Q: What does r2SCAN give for YZnGa<sub>2</sub>Al<sub>4</sub> [No. 123]?
A: The conventional cell volume (Z = 1) is 148.0 Å³.

Task: estimate the optB88-vdW result for Pd<sub>5</sub>SnP [No. 123].
Answer: conventional cell volume 112.2 Å³ and number of formula units Z 1

Q: What does PBEsol give for Na6Si2O7 [P2/c]?
A: The conventional cell volume is 396.8 Å³, the number of atoms in the cell is 30 and the volume per atom is 13.23 Å³.

Task: estimate the PBEsol result for NpI3 [P63/m] (remark: not the ground state).
Answer: conventional cell volume (8 atoms) 286.6 Å³ and volume per atom 35.83 Å³

Task: estimate the r2SCAN+SOC result for LaGe [Cmcm].
Answer: conventional cell volume (Z = 4) 216.8 Å³ and volume per atom 27.10 Å³

Q: What does PBEsol give for SrCaNb<sub>2</sub>O<sub>6</sub> [No. 123]?
A: The conventional cell volume (10 atoms) is 127.9 Å³.

Q: What does HISS give for ZnSnBi<sub>2</sub> [No. 122]?
A: The conventional cell volume (16 atoms) is 545.5 Å³ and the volume per atom is 34.09 Å³.

Q: What does r2SCAN+rVV10 give for BiInO<sub>2</sub>F<sub>2</sub> [No. 13]?
A: The conventional cell volume (Z = 2) is 168.0 Å³ and the volume per atom is 14.00 Å³.